Calculated properties

r²SCAN run on Co3Si in I-4, (101) surface finished: surface energy = 2.15 J/m2
r²SCAN run on (01-12) rhombohedral FeTi2(PO4)3 surface in R-3c, #167, half a layer of Fe termination above O finished: surface energy = 0.69 J/m2
r²SCAN run on (100) orthorhombic NdNi2In surface in Pmma, #51, half a layer of Ni termination above NdNiIn finished: surface energy = 1.38 J/m2
r2SCAN+rVV10 run on (10-10) hexagonal Na2Cd surface in P6_3/mmc, #194 finished: surface energy = 0.19 J/m2
GGA-PBEsol run on (100) tetragonal La4ThSb5 surface in I4/m, #87 finished: surface energy = 0.82 J/m2
r²SCAN run on (20-21) hexagonal HfNbInC surface in P6_3mc, #186 finished: surface energy = 1.96 J/m2
r²SCAN run on (111) monoclinic YOF surface in P2_1/c, #14, F termination above O finished: surface energy = 0.92 J/m2
r²SCAN run on Ti5FeSb2 in I4/mcm, (101) surface, ending in Ti over Sb finished: surface energy = 1.62 J/m2
r2SCAN+rVV10 run on (211) tetragonal La2Au2In surface in P4/mbm, #127 finished: surface energy = 1.08 J/m2
r²SCAN run on (103) tetragonal Sc2Mg2Ag surface in I4/mmm, #139, half a layer of Ag termination above Sc finished: surface energy = 1.18 J/m2
r2SCAN+rVV10 run on (110) tetragonal Sr3PbTe4 surface in P4/mmm, #123, 13.1 Å thick film finished: surface energy = 0.40 J/m2
r2SCAN+rVV10 run on (110) orthorhombic K2TiO3 surface in Cmcm, #63 finished: surface energy = 0.60 J/m2
r²SCAN run on (311) orthorhombic Ba2CuF6 surface in Cmce, #64, F termination above 2 F finished: surface energy = 0.46 J/m2
r²SCAN run on (0001) hexagonal CoRuGa surface in P6_3/mmc, #194 finished: surface energy = 1.24 J/m2
r²SCAN run on (105) tetragonal Ba2Zn3As2O2 surface in I4/mmm, #139 (remark: may be polar) finished: surface energy = 0.77 J/m2
r²SCAN run on (100) Heusler Fe2MnSi surface finished: surface energy = 2.23 J/m2
r²SCAN run on (001) monoclinic VP2 surface in C2/m, #12, P termination above V finished: surface energy = 1.76 J/m2
r²SCAN run on (001) tetragonal Rh4Be3Si surface in I4/mmm, #139 finished: surface energy = 2.54 J/m2
r²SCAN run on (100) orthorhombic CrP surface in Pnma, #62, P termination above Cr finished: surface energy = 2.13 J/m2
r²SCAN run on (111) tetragonal Cd3SiO5 surface in P4_2/mcm, #132 (remark: may be polar) finished: surface energy = 0.85 J/m2
r2SCAN+rVV10 run on (01-12) rhombohedral BaYO2 surface in R-3m, #166 finished: surface energy = 0.82 J/m2
r²SCAN run on Fe9Ga in P4/m, (431) surface finished: surface energy = 2.47 J/m2
r²SCAN run on (001) orthorhombic PrSn2 surface in Cmmm, #65, half a layer of Sn termination above Pr2Sn finished: surface energy = 0.99 J/m2
GGA-PBEsol run on (010) orthorhombic PbSn2Te3 surface in Immm, #71, 12.7 Å thick film finished: surface energy = 0.22 J/m2
r²SCAN run on Mg27Cd8SnTe36 in Pm, (100) surface finished: surface energy = 0.31 J/m2
r2SCAN+rVV10 run on (131) orthorhombic Sc2GaP surface in Cmcm, #63 finished: surface energy = 1.43 J/m2
r²SCAN run on Ba3Ge4 in Immm, (100) surface, 8.5 Å film finished: surface energy = 0.43 J/m2
r²SCAN run on (0001) rhombohedral Zn8Al8BiAs7S8 surface in R3m, #160 (remark: may be polar) finished: surface energy = 0.76 J/m2
DFT-LDA run on (110) tetragonal Y4AgIn surface in P4/mmm, #123, 5.0 Å thick film (remark: doubtful: it includes the strain energy of another functional's geometry) finished: surface energy = 1.16 J/m2
r²SCAN run on (011) orthorhombic Ti6InBi surface in Amm2, #38 finished: surface energy = 1.29 J/m2
r2SCAN+rVV10 run on (102) monoclinic PbS3 surface in P2_1/m, #11 finished: surface energy = 0.25 J/m2
r²SCAN run on Zr5ZnSn3 in P63/mcm, (11-20) surface finished: surface energy = 1.67 J/m2